According to r2SCAN + spin-orbit coupling, FeCo2Pt6 (Fmmm) has a magnetization due to electron spin of 0.84 T.
According to r2SCAN + spin-orbit coupling, FePt5Cu2 (I4/mmm) has a magnetization due to electron spin of 0.54 T.
At the r2SCAN + spin-orbit coupling level, Ti3CrCo2 (Cmmm) shows a magnetization due to electron spin of 0.31 T.
At the r2SCAN + spin-orbit coupling level, FeCrF6 (R-3) shows a magnetization due to electron spin of 0.24 T.
According to r2SCAN + spin-orbit coupling, tetragonal Hf2Co2Pt (P4/mbm) has a magnetization due to electron spin of 0.23 T.
In experiments on Co3Pt (phase not stated), the saturation magnetisation is 1.382 T (chemically ordered). According to r2SCAN + spin-orbit coupling, tetragonal Co3Pt (I4/mmm) has a magnetization due to electron spin of 1.50 T.
At the r2SCAN + spin-orbit coupling level, MnCo5Al4 (P4/mmm) shows a magnetization due to electron spin of 0.49 T.
According to r2SCAN + spin-orbit coupling, Ni5S4 (I-42m) has a magnetization due to electron spin of 0.11 T.
According to r2SCAN + spin-orbit coupling, cubic ZrFe4Zn (F-43m) has a magnetization due to electron spin of 1.17 T.
At the r2SCAN + spin-orbit coupling level, monoclinic LiRaVF6 (C2) shows a magnetization due to electron spin of 0.17 T.
According to r2SCAN + spin-orbit coupling, monoclinic CsMnGa2(PO4)3·2H2O (C2/c) has a magnetization due to electron spin of 0.20 T.
At the r2SCAN + spin-orbit coupling level, trigonal LiBaFeF6 (P312) shows a magnetization due to electron spin of 0.44 T.
At the r2SCAN + spin-orbit coupling level, tetragonal TaNbFe (I4mm) shows a magnetization due to electron spin of 0.19 T.
According to r2SCAN + spin-orbit coupling, trigonal K3Mg2VF9 (P-3m1) has a magnetization due to electron spin of 0.18 T.
According to r2SCAN + spin-orbit coupling, tetragonal VCo3Ni4 (I4/mmm) has a magnetization due to electron spin of 0.89 T.
At the r2SCAN + spin-orbit coupling level, YFe2Si2 (I4/mmm) shows a magnetization due to electron spin of 0.75 T.
At the r2SCAN + spin-orbit coupling level, Mo3Fe8Ir (P3m1) shows a magnetization due to electron spin of 1.53 T.
At the r2SCAN + spin-orbit coupling level, tetragonal V5CrMn4 (P4/mmm) shows a magnetization due to electron spin of 0.10 T.
At the r2SCAN + spin-orbit coupling level, orthorhombic ScNiRhAu (Pmmm) shows a magnetization due to electron spin of 0.11 T.
At the r2SCAN + spin-orbit coupling level, orthorhombic VCoNi6 (Amm2) shows a magnetization due to electron spin of 0.43 T.
At the r2SCAN + spin-orbit coupling level, tetragonal CaMnPdAs2 (I-4m2) shows a magnetization due to electron spin of 0.47 T.
According to r2SCAN + spin-orbit coupling, cubic NbMnFe4 (F-43m) has a magnetization due to electron spin of 1.77 T.
At the r2SCAN + spin-orbit coupling level, rhombohedral Zr3Fe8Co (R3m) shows a magnetization due to electron spin of 1.22 T.
At the r2SCAN + spin-orbit coupling level, tetragonal MnPd4Pt4 (I4/mmm) shows a magnetization due to electron spin of 0.55 T.